{"compound": "CaMg2As2", "space_group": "P-3m1", "system": "(10-11) surface, ending in Mg over As", "method": "r2SCAN", "Δz of surface Mg (positive away from the slab center) [angstrom]": -0.27}